Simulation summary

| Crystal | Space group | Method | Unit cell volume (Z = 1) [Å³] |
|---|---|---|---|
| GaB$_5$N$_5$P | P3m1, No. 156 | GFN1-xTB (tight binding) | 121.7 |